Within HSE06 + spin-orbit coupling, n-type carriers in A15 Ta₃Sb is found to have a highest power factor over relaxation time (300 K) of 3.2 ×10¹⁰ W/(m K² s), a highest power factor over relaxation time (600 K) of 7.8 ×10¹⁰ W/(m K² s) and a highest power factor over relaxation time (900 K) of 10 ×10¹⁰ W/(m K² s).
monoclinic PuSeF (P2₁/m, no. 11) was studied in r2SCAN meta-GGA, where its electrons per atom (filled shells, Pu 6d) equals 1.3, its band centre from the valence band top (filled shells, Pu 6d) equals -3.79 eV, its electrons per atom (filled shells, Pu 5f) equals 5.3, its band centre from the valence band top (filled shells, Pu 5f) equals -0.99 eV, its electrons per atom (filled shells, Se 4p) equals 4.5 and its band centre from the valence band top (filled shells, Se 4p) equals -2.61 eV.
trigonal K₂CdSnBi₂ (P3m1, no. 156) was studied in r2SCAN meta-GGA, where its volume equals 40.5 Å³ per atom.
Within PET-MAD-S 1.6 (machine-learned potential), cubic RuAuZn₂ (Fm3̄m, no. 225) (remark: without LO-TO splitting) is found to have a top optical phonon of 198 cm⁻¹.
rhombohedral CsAgMn₂I₈ (R3̄, no. 148) was studied in r²SCAN+U+rVV10, where its states at Fermi level with spin-orbit coupling equals 0.58 per eV per atom.
orthorhombic MgCdTe₂ (Pmn2₁, no. 31) was studied in r²SCAN+rVV10, where its mean phonon frequency (Mg) equals 227 cm-1, its mean phonon frequency (Cd) equals 95 cm-1 and its mean phonon frequency (Te) equals 100 cm-1.
Ca5Pd2In (I4/mcm) was studied in r2SCAN meta-GGA, where its permittivity at 633 nm (ε1) equals -8.8 and its permittivity at 633 nm (ε2) equals 12.
A (111) slab of orthorhombic LiBa₂Cu₃O₆ (Fmmm, no. 69) (O termination above LiCu₂O₃) was studied in r2SCAN meta-GGA, where its surface energy equals 0.66 J/m².
Within PET-OMAD-S (machine-learned potential), tetragonal Sb₄AlNAs₄ (I4̄, no. 82) is found to have a lowest optical phonon at the zone centre (negative if imaginary) of 42.37 cm⁻¹.
Within r2SCAN meta-GGA, La₂Hf₂O₇ pyrochlore is found to have a volume of 14.2 Å³ per atom.
monoclinic V₂MoO₈ (C2/m, no. 12) was studied in r2SCAN meta-GGA, where its electrons per atom (filled shells, V 3d) equals 2.9, its band centre from the valence band top (filled shells, V 3d) equals -3.81 eV, its electrons per atom (filled shells, Mo 4d) equals 3.3, its band centre from the valence band top (filled shells, Mo 4d) equals -4.71 eV, its electrons per atom (filled shells, O 2p) equals 4.7 and its band centre from the valence band top (filled shells, O 2p) equals -2.87 eV.
Within r2SCAN meta-GGA, cubic Ra₂YbAmO₆ (Fm3̄m, no. 225) is found to have a mean electron mass of 7.70 electron masses.
rhombohedral YBiSe₃ (R3m, no. 160) (T/K = 300) was studied in r²SCAN+rVV10, where its lattice thermal conductivity (a) equals 3.9 W/(m K), its lattice thermal conductivity (b) equals 3.9 W/(m K) and its lattice thermal conductivity (c) equals 1.2 W/(m K).
Within r2SCAN meta-GGA, V6C3N (R3) is found to have an elastic constant (C11) of 450 GPa, an elastic constant (C12) of 199 GPa, an elastic constant (C13) of 193 GPa, an elastic constant (C33) of 458 GPa, an elastic constant (C44) of 125 GPa and an elastic constant (C14) of -3.2 GPa.
Within r2SCAN meta-GGA, rhombohedral Sr₄SnO₆ (R3̄c, no. 167) (T/K = 600) is found to have a lattice thermal conductivity of 2.0 W/(m K), an isotopically pure lattice thermal conductivity of 2.0 W/(m K), a lattice thermal conductivity in 100 nm grains of 1.8 W/(m K), a lattice thermal diffusivity of 0.78 mm²/s, an isochoric heat capacity of 2.56 MJ/(m³ K) and a heat capacity weighted anharmonic linewidth percent of frequency of 5.5.
rhombohedral In₃Ga₂P₃Sb₂ (R3m, no. 160) (+3% strain along the [11̄00] axis, no transverse cell relaxation) was studied in DFT (PBEsol) (remark: without LO-TO splitting), where its top optical phonon equals 334 cm⁻¹.